Calculated properties

Calculations on SnO2(100)/cubic ZnS(110) with r2SCAN+rVV10 with HSE06 band edges yield a valence offset (film less substrate) of -1.80 eV and a conduction offset (film less substrate) of -2.35 eV.

With r2SCAN+rVV10 with HSE06 band edges, we obtain for LiI(100)/InGaO3(11-20) a valence offset (film less substrate) of 1.34 eV and a conduction offset (film less substrate) of 3.01 eV.